| Formula | Symmetry | System | Functional | Result | lab value |
|---|---|---|---|---|---|
| LuTaO4 | P2_1/c | - | r2SCAN | distance to the convex hull 20 meV/atom; cohesion energy 7.45 eV per atom; crystallographic density Dx 9.60 g/cm3; formation enthalpy with spin-orbit coupling -3.500 eV per atom | LuTaO4 (phase not stated): density = 9.75 g/cm³ |
| Y3PtAl3Ge2(10-10) surface | P-62m | top layer Y, then Ge | r2SCAN | work function φ 2.94 eV | - |